Computed values

* tetragonal AgFeRh4Ga2 (P4/mmm, no. 123): PET-OMat-S (machine-learned potential) cell volume V 114.7 Å³, number of formula units Z 1
* cubic HfAuGa (F-43m, no. 216): DFT-HSE06 cell volume V 242.3 Å³, number of atoms in the cell 12
* orthorhombic Hg2Zn3S4Se (Imm2, no. 44): DFT (LDA) cell volume V 430.8 Å³, number of formula units Z 2
* hexagonal Cu3C (P6_322, no. 182): DFT (LDA) cell volume V 83.13 Å³, number of formula units Z 2
* tetragonal NaNH2 (I-4, no. 82): DFT-r2SCAN cell volume V (Z = 8) 390.4 Å³
* Li4ZnSi2 (R-3m): DFT (LDA) cell volume V (hexagonal axes) 627.9 Å³, number of formula units Z 6
* trigonal CdZn5S4Te2 (P3m1, no. 156): DFT-PBEsol cell volume V (12 atoms) 274.9 Å³, volume per atom 22.91 Å³
* Ca2Rh2Zn (Immm): DFT-r2SCAN cell volume V 200.5 Å³, number of formula units Z 2
* tetragonal HfSiO4 (I-4m2, no. 119): PET-MAD-S 1.6 (machine-learned potential) cell volume V (Z = 2) 135.4 Å³, volume per atom 11.28 Å³
* orthorhombic HoO(NO3) (Pcca, no. 54): r²SCAN+rVV10 cell volume V (24 atoms) 267.8 Å³
* cubic Cs2HgMnCl6 (Fm-3m, no. 225): r²SCAN+U+rVV10 cell volume V 1113 Å³, number of formula units Z 4
* NdFeGe2 (P21/m): DFT (LDA) cell volume V 141.0 Å³, number of atoms in the cell 8
* cubic GeTe (Fm-3m): DFT-PBEsol cell volume V (8 atoms) 205.8 Å³, volume per atom 25.72 Å³
* orthorhombic TaSbO5 (Pmma, no. 51): PET-MAD-S 1.6 (machine-learned potential) cell volume V (Z = 2) 192.2 Å³
* rhombohedral LaSbS3 (R3c, no. 161): HSEsol cell volume V (hexagonal axes, 90 atoms) 2871 Å³, volume per atom 31.90 Å³
* orthorhombic Mo3WS8 (Imm2, no. 44): GFN1-xTB (tight binding) (remark: doubtful: it relaxed to a cell whose proportions differ from the given one's by over 8%) cell volume V 421.8 Å³, number of formula units Z 2